- Hg4Se3S (Pmn2_1), conduction electrons: HSE06+SOC thermopower at 300 K for a doping level of 1e+18 cm⁻³ -85 μV/K, thermopower at 300 K for a doping level of 1e+19 cm⁻³ -37 μV/K
- La8RuIr2Pd intermetallic (P2/m): DFT-r2SCAN ρλ figure of merit along the worst transport axis 28.6 ×10⁻¹⁶ Ω m²
- YV0.25As0.75O4 (I4_1/amd), random solid solution: DFT-HSE06 calculated band gap in the presence of spin-orbit coupling 5.24 eV
- NaBaP3O9 (P2_12_12_1), V_{O} defect, Wyckoff site 4a, x = 0.18, y = 0.69, z = 0.13: r2SCAN with HSE06 band edges (remark: further charges may be stable) ZPL of the conduction-band-to-defect transition (initial charge state +2) 4.42 eV, relaxation energy E_rel (electron capture, initial charge +2) 3.61 eV, average phonon energy for electron capture in charge state +2 13 meV, lower limit of the Huang-Rhys parameter for electron capture at q = +2 280.5, classical barrier for electron capture by multiphonon emission at a center of charge +2 0.05 eV
- scandium tin telluride (Sc2SnTe) (R-3m), spin-orbit: if heavy: the Boltzmann equation for a metal (on r2SCAN's electron-phonon coupling, with PBEsol's spin-orbit correction) phonon contribution to the electrical resistivity at 300 K at the r2SCAN level, with any spin-orbit coupling (SOC) correction included 25.45 μΩ-cm, r2SCAN electron-phonon resistivity at 300 K in the lowest-resistivity direction, including any SOC correction 25.04 μΩ-cm, ratio of worst-direction to best-direction resistivity in r2SCAN, after any SOC correction 1.05, r2SCAN electron mean free path at 300 K, including any spin-orbit correction 18.8 nm, τ_Drude(300 K) 33.2 fs, line resistivity at 8 nm linewidth and 300 K (square cross-section, r2SCAN with any spin-orbit coupling correction) 81.5 μΩ-cm
- Sc3Mg3In2 intermetallic (Amm2): DFT-r2SCAN plasma frequency 2.14 eV, root-mean-square Fermi velocity 3.09 ×10⁵ m/s, λ × ρ_0 36.2 ×10⁻¹⁶ Ω m², minimum plasma frequency 1.31 eV, largest principal plasma frequency 2.68 eV, product of resistivity and electron mean free path along the most favourable axis 27.0 ×10⁻¹⁶ Ω m²
- Ti4NbFe5 intermetallic (P4/mmm): DFT-r2SCAN (remark: metallic, and in good metals electrons carry most of the heat) bulk/shear modulus ratio 2.00, longitudinal elastic wave velocity (v_l) 6.59 km s⁻¹, v_t 3.61 km s⁻¹, Debye-averaged speed of sound 4.02 km s⁻¹, θ_D 508 K, κ_L,min 1.4 W m-1 K-1
- hafnium zirconium oxide (HfZrO4) (Pc), Mg_{Hf}-La_{Zr} complex, ordered alloy: DFT-r2SCAN (remark: the host may rearrange around La_Zr–Mg_Hf(+2); the host may rearrange around La_Zr(+1); the host may rearrange around Mg_Hf(+1); a lower state of Mg_Hf(+1) may be missing) E_bind (La_{Zr} (q = +1) + Mg_{Hf} (q = +1) ⇌ (La_{Zr}-Mg_{Hf}) (q = +2), > 0 is attractive) 1.03 eV
- FrZnCmSe3 (Cmcm): DFT-HSE06 calculated electronic band gap 2.95 eV
- beryllium mercury cadmium sulfide (BeHgCd2S4) (R3m): DFT-r2SCAN lowest Γ-point phonon frequency excluding acoustic modes (imaginary reported as negative) 21.81 cm-1
- MgCdSi2As4 (I-4), Fe_{Mg} defect, under the most favorable growth conditions for the defect: r2SCAN with HSE06 band edges defect formation energy E^f for a mid-gap Fermi level 0.84 eV
- lead magnesium selenide (Pb4MgSe5) (I4/m): r2SCAN+rVV10 elastic shear modulus 29 GPa, Young's modulus (Y) 73 GPa
- Ag (100) [Fm-3m] on a KZnF3 (100) [Pm-3m] substrate: r2SCAN+rVV10 (remark: this method failed a lab check: work of separation) interface separation energy 0.787 J/m^2
- Cu (111)/SnO2 (100) (rutile structure) interface: r2SCAN+rVV10 (remark: this method failed a lab check: a work of adhesion's change between two substrates) work of interfacial separation per unit area 1.30 J/m^2, W_ad (capped at 2γ_metal) 1.30 J/m^2, contact angle θ 107 °
- nickel americium oxide (Ni4AmO8) (C2/m): r2SCAN+U net spin moment 0.69 μ_B/atom
- W2CrS4Se2 (P3m1): DFT-r2SCAN hole conductivity effective mass (directional harmonic mean) 1.036 m_0
- Ba2La3Cu2CmO10 (Amm2): DFT-r2SCAN unsigned on-site spin magnetic moment (Cu, w/ SOC) 0.60 μB, Cm spin moment magnitude (with SOC) 6.15 μB, net spin moment with SOC 4.84 μB per formula unit
- C13H16S5 (P2_1): r2SCAN+rVV10 effective hole mass parallel to b 5.0 m_0, effective hole mass along a direction tilted 6° from the c axis 8.4 m_0, effective hole mass along a direction tilted 6° from the normal to the b–c plane 38 m_0
- calcium bismuth manganese oxide (Ca2BiMnO6) (C2/m): r2SCAN+U calculated minimum direct band gap 0.92 eV, calculated band gap in the presence of spin-orbit coupling 0.75 eV
- AlB2N3 (Imm2): DFT-PBEsol lowest Γ-point phonon frequency excluding acoustic modes (imaginary reported as negative) 349.4 cm-1, average lattice thermal conductivity at 300 K 154.8 W m-1 K-1, isotropic average of the lattice thermal conductivity tensor at 300 K in the absence of isotopic disorder 164.3 W m-1 K-1
- NaCuZrSe2S (Cmcm): DFT-HSE06 calculated electronic band gap 1.04 eV
- TaNb2Ru6Pt3 intermetallic (C2/m): AM05 (remark: doubtful: it includes the strain energy of another functional's geometry) mixing energy relative to NbRu2Pt and TaRu2Pt in the P4/mmm structure 0.049 meV per atom
- tin arsenide (Sn3As4) (P-43m), (211) face: r2SCAN+rVV10 (remark: may be polar) surface energy per unit area 0.72 J/m^2
- potassium silver antimonide (K3Ag3Sb2) (R-3m): r2SCAN+rVV10 nearest-neighbour Ag–Sb distance 2.72 angstrom, nearest-neighbour K–Sb distance 3.50 angstrom